Calculated properties

DD-r2SCANH with spin-orbit coupling predicts that hexagonal Cs$_2$Ti(TeO$_3$)$_3$ (#176) has an E$_g$^dir − E$_g$ (DD-r2SCANH) of 0.12 eV.
DD-r2SCANH with spin-orbit coupling predicts that monoclinic SrPbI$_4$ (#13) has an E$_g$^dir − E$_g$ (DD-r2SCANH) of 0.00 eV.
DD-r2SCANH with spin-orbit coupling predicts that orthorhombic tantalum oxide tribromide (#71) has an E$_g$^dir − E$_g$ (DD-r2SCANH) of 0.00 eV.
DD-r2SCANH with spin-orbit coupling predicts that trigonal potassium aluminium molybdate (#164) has an E$_g$^dir − E$_g$ (DD-r2SCANH) of 0.00 eV.
DD-r2SCANH with spin-orbit coupling gives pyrite-type tin(IV) oxide (#205) an E$_g$^dir − E$_g$ (DD-r2SCANH) of 0.10 eV.
DD-r2SCANH with spin-orbit coupling predicts that orthorhombic Ba$_2$LaGaO$_5$ (#40) has an E$_g$^dir − E$_g$ (DD-r2SCANH) of 0.11 eV.
DD-r2SCANH with spin-orbit coupling predicts that orthorhombic copper cadmium germanium sulfide has an E$_g$^dir − E$_g$ (DD-r2SCANH) of 0.00 eV.
DD-r2SCANH gives alpha-LiMgP an E$_g$^dir − E$_g$ (DD-r2SCANH) of 1.28 eV.
DD-r2SCANH with spin-orbit coupling gives YAl3C3 (P63/mmc) an E$_g$^dir − E$_g$ (DD-r2SCANH) of 1.06 eV.
DD-r2SCANH gives Na5VO4(SO4) (P21) an E$_g$^dir − E$_g$ (DD-r2SCANH) of 0.02 eV.
DD-r2SCANH with spin-orbit coupling gives orthorhombic RbMg$_8$Se$_8$Br (#38) an E$_g$^dir − E$_g$ (DD-r2SCANH) of 0.03 eV.
DD-r2SCANH with spin-orbit coupling gives cubic CsInCl$_3$ (#225) an E$_g$^dir − E$_g$ (DD-r2SCANH) of 0.62 eV.
DD-r2SCANH with spin-orbit coupling gives Y2CF2 (P-3m1) an E$_g$^dir − E$_g$ (DD-r2SCANH) of 0.19 eV.
DD-r2SCANH with spin-orbit coupling gives tetragonal silver aluminum disulfide (#115) an E$_g$^dir − E$_g$ (DD-r2SCANH) of 0.00 eV.
DD-r2SCANH with spin-orbit coupling predicts that rock salt strontium monotelluride (#225) has an E$_g$^dir − E$_g$ (DD-r2SCANH) of 0.85 eV.
DD-r2SCANH with spin-orbit coupling gives cubic Rb$_2$LiScCl$_6$ (#225) an E$_g$^dir − E$_g$ (DD-r2SCANH) of 0.00 eV.